When Br6H2Np (space group Pnnm) is calculated with HSE06, the computed E_g (direct) is 2.77 eV.
When Ba2BiPaS6 (space group C2/m) is calculated with r²SCAN+rVV10, the computed E_g (direct) is 2.06 eV and the computed SOC-corrected band gap is 1.63 eV.
We ran HSE06 on LuCuSn (space group P63mc) and found that its cell volume per atom is 20.8 A^3/atom.
When Al4BaSr (space group Imm2) is calculated with r²SCAN, the size of the Sr NMR quadrupolar coupling C_Q is 28.2 MHz and the highest NQR transition frequency for Sr is 4.64 MHz.
We ran HSE06 on NaInThBr6 (space group P-31c) and found that its computed E_g (direct) is 3.81 eV, its computed SOC-corrected band gap is 3.53 eV and its computed minimum direct band gap with spin-orbit coupling is 3.76 eV.
We ran r²SCAN+rVV10 on C18H12Br2S4 (space group P21/c) and found that its electron effective mass m* is 2.40 m_0.
We ran r²SCAN on Ag2Al2MgSr (space group P-3m1) and found that its Sr-site V_zz is -2.82 ×10²¹ V/m², its EFG asymmetry parameter η at the Sr site is 0.00, its size of the Sr NMR quadrupolar coupling C_Q is 20.8 MHz, its highest NQR transition frequency for Sr is 3.46 MHz, its Mg-site V_zz is 0.64 ×10²¹ V/m² and its EFG asymmetry parameter η at the Mg site is 0.00.
When Al3RhTi2 (space group Cmmm) is calculated with N12, the DOS near E_F (about ±0.2 eV) is 0.806 states/eV per atom.
When an Au-on-Pt substitution (13-fold site) in AlMg5Pt6 (space group Immm) (1 out of 12) is calculated with rMS-RPBEl, the DOS near E_F (about ±0.4 eV) is 0.220 states/eV per atom.
We ran r²SCAN on a-Si85C15 (density 2.364 g/cm³) (remark: a learned potential made the glass) and found that its static dielectric constant ε_0 is 16.368.
We ran PBEsol on cubic CaF2 and found that its aggregate shear modulus is 41.9 GPa, its polycrystalline Young's modulus E is 108 GPa, its ν (polycrystalline) is 0.292, its C11 is 166 GPa, its C12 is 46.7 GPa and its C13 is 46.7 GPa. Experimentally, it has a shear modulus of 42.58 GPa (fluorite, 298 K, Hill average of single-crystal constants, pulse ultrasonic), a Young's modulus of 110 GPa (295.5 K, Hill average of single-crystal constants), a Poisson's ratio of 0.28 (single crystal, typical value), a C11 of 165 GPa (single crystal, 220 K) and a C12 of 47 GPa (single crystal, 298 K).
We ran r²SCAN+rVV10 on Ba4Br2PbSe (space group P2/m) and found that its N(E_F) with SOC is 0.27 per eV per atom.